First-principles data

## NaAgPbBr4 in Imma, orthorhombic
r2SCAN+rVV10 results
energy above hull (E_hull): 42 meV per atom
atomization energy per atom: 2.95 eV atom⁻¹
density: 4.99 g/cm3
energy of formation including the spin-orbit interaction: -1.006 eV atom⁻¹

## AlTc3O12 in R3c, rhombohedral
DFT (r2SCAN) results
energy above hull (E_hull): 0.0 meV per atom
atomization energy per atom: 5.26 eV atom⁻¹
density: 3.17 g/cm3

## Ag2Au6Sb in C2/m, monoclinic
DFT (r2SCAN) results
density of states at the Fermi level: 0.34 per eV per atom

## VWN in P4/nmm
DFT (r2SCAN) results
unscreened Drude plasma energy: 3.53 eV
unscreened plasma energy (minimum over polarisation directions): 2.39 eV
lowest plasmon excitation energy: 12.49 eV
solar absorptance of an opaque sample: 42 %
luminous transmittance of a 10 nm thick film: 17 %
spectral extent of optical hyperbolicity: 0.00 eV

## Lu2GaAl2N5 in I-4m2, tetragonal
TM results
electron effective mass m*: 0.26 m₀

## BaAg2TiS4 in I222, orthorhombic
r2SCAN + spin-orbit coupling results
band gap Eg including spin-orbit coupling (r2SCAN): 0.59 eV

## Au4GaSn2Sb in P2/m, monoclinic
DFT (r2SCAN) results
Re εr at 633 nm wavelength: -24
imaginary part of the relative permittivity at 633 nm: 23

## FeNi2Cu in I4/mmm, tetragonal
DFT (r2SCAN) results
resistivity–mean free path product along the worst axis: 10.3 ×10⁻¹⁶ Ω m²
spin polarization of the current: 52 %

## TaSi5CGe5 in P3m1
GFN1-xTB (tight binding) results
mean atomic volume: 20.1 Å³/atom

## Sr2Bi2O5 in P21/m, monoclinic, substitutional Li on the Sr site (LiSr), site 2e at 0.11 0.25 0.15, in the growth that favours it most
r2SCAN with HSE06 band edges results
remark: further charges may be stable
E_f(q = 0, EF = E_VBM): 2.06 eV
E_f(q = -1, EF = E_VBM): 3.36 eV

## C15 YbNi2
DFT (r2SCAN) results
perceptual lightness L*: 80
a* value: -3
b* value: 8
C* value in CIELAB color space: 8

## CsCuZrSe3 in Cmcm, orthorhombic, electrons
r2SCAN + spin-orbit coupling results
remark: The undoped crystal's own electrons and holes change the coefficient by 10 μV/K or more up to 10¹⁹ per cm³ at 600 K and up to 10²⁰ at 900 K, and the second set's often at heavier doping and lower temperature too. Those values hang on the gap, and on giving electrons and holes the same relaxation time. r2SCAN usually makes a gap too narrow. HSE06 gives these bands a gap of 0.95 eV
thermopower S with 1e+18 carriers/cm³ at 300 K: -615 μV K⁻¹
thermopower S with 1e+19 carriers/cm³ at 300 K: -418 μV K⁻¹
thermopower S with 1e+20 carriers/cm³ at 300 K: -228 μV K⁻¹
thermopower S with 1e+21 carriers/cm³ at 300 K: -51 μV K⁻¹